Computed values

DFT-r2SCAN gives CsCl-type RuSi (Pm-3m) a mean linear CTE at room temperature of 8.3 ppm/K, an average linear thermal expansion coefficient between 300 and 1000 K of 9.1 ppm/K, a direction-averaged linear thermal expansivity at room temperature from a full quasi-harmonic calculation of 8.8 ppm/K, a thermodynamic Gruneisen parameter (300 K) of 2.32, a thermal pressure coefficient γV at room temperature of 6.9 MPa/K and a volumetric expansion from zero-point vibrations relative to the static lattice of 0.49 % of volume.
DFT-r2SCAN predicts that L12 Rh₃Sc has a mean linear CTE at room temperature of 9.8 ppm/K, an average linear thermal expansion coefficient between 300 and 1000 K of 10.3 ppm/K, a direction-averaged linear thermal expansivity at room temperature from a full quasi-harmonic calculation of 10.3 ppm/K, an electronic contribution to the thermal expansion coefficient of 0.1 ppm/K, a thermodynamic Gruneisen parameter (300 K) of 2.17 and a thermal pressure coefficient γV at room temperature of 5.9 MPa/K.
DFT-r2SCAN predicts that MgCuP (Pnma) has a mean linear CTE at room temperature of 17.7 ppm/K, a direction-averaged linear thermal expansivity at room temperature from a full quasi-harmonic calculation of 19.6 ppm/K, a thermodynamic Gruneisen parameter (300 K) of 2.03, a thermal pressure coefficient γV at room temperature of 5.2 MPa/K, a volumetric expansion from zero-point vibrations relative to the static lattice of 0.79 % of volume and a V(300 K) of 14.94 Å³ per atom.
DFT-r2SCAN gives tetragonal B₂Mn₅Si (I4/mcm) a mean linear CTE at room temperature of 10.9 ppm/K, an average linear thermal expansion coefficient between 300 and 1000 K of 12.6 ppm/K, a direction-averaged linear thermal expansivity at room temperature from a full quasi-harmonic calculation of 11.6 ppm/K, an electronic contribution to the thermal expansion coefficient of 0.1 ppm/K, a thermodynamic Gruneisen parameter (300 K) of 1.47 and a thermal pressure coefficient γV at room temperature of 4.8 MPa/K.
DFT-r2SCAN predicts that monoclinic gallium niobate (C2/m) has a mean linear CTE at room temperature of 4.0 ppm/K, an average linear thermal expansion coefficient between 300 and 1000 K of 5.2 ppm/K, a direction-averaged linear thermal expansivity at room temperature from a full quasi-harmonic calculation of 4.0 ppm/K, a thermodynamic Gruneisen parameter (300 K) of 0.88, a thermal pressure coefficient γV at room temperature of 2.2 MPa/K and a volumetric expansion from zero-point vibrations relative to the static lattice of 0.59 % of volume.
DFT-r2SCAN predicts that L12-ordered CoPt₃ has a mean linear CTE at room temperature of 9.5 ppm/K, an average linear thermal expansion coefficient between 300 and 1000 K of 9.8 ppm/K, a direction-averaged linear thermal expansivity at room temperature from a full quasi-harmonic calculation of 10.2 ppm/K, a thermodynamic Gruneisen parameter (300 K) of 2.44, a thermal pressure coefficient γV at room temperature of 6.8 MPa/K and a volumetric expansion from zero-point vibrations relative to the static lattice of 0.30 % of volume.
DFT-r2SCAN predicts that CaNiGe2 (Cmcm) has a mean linear CTE at room temperature of 14.0 ppm/K, a direction-averaged linear thermal expansivity at room temperature from a full quasi-harmonic calculation of 15.0 ppm/K, an electronic contribution to the thermal expansion coefficient of 0.2 ppm/K, a thermodynamic Gruneisen parameter (300 K) of 1.58, a thermal pressure coefficient γV at room temperature of 3.4 MPa/K and a volumetric expansion from zero-point vibrations relative to the static lattice of 0.55 % of volume.
r²SCAN+rVV10 gives cubic gallium antimonide a mean linear CTE at room temperature of 6.4 ppm/K, an average linear thermal expansion coefficient between 300 and 1000 K of 6.7 ppm/K, a direction-averaged linear thermal expansivity at room temperature from a full quasi-harmonic calculation of 6.6 ppm/K, a thermodynamic Gruneisen parameter (300 K) of 0.76, a thermal pressure coefficient γV at room temperature of 1.1 MPa/K and a volumetric expansion from zero-point vibrations relative to the static lattice of 0.32 % of volume. In the lab, it shows a linear thermal expansion coefficient of 6.1 10⁻⁶/K (cubic, single crystal, 300 K) and a Grüneisen parameter of 0.75 (high-temperature value, thermal expansion).
DFT-r2SCAN gives CrB-type VB (Cmcm) a mean linear CTE at room temperature of 5.2 ppm/K, an average linear thermal expansion coefficient between 300 and 1000 K of 6.9 ppm/K, a direction-averaged linear thermal expansivity at room temperature from a full quasi-harmonic calculation of 5.3 ppm/K, an electronic contribution to the thermal expansion coefficient of 0.1 ppm/K, a thermodynamic Gruneisen parameter (300 K) of 1.41 and a thermal pressure coefficient γV at room temperature of 4.3 MPa/K.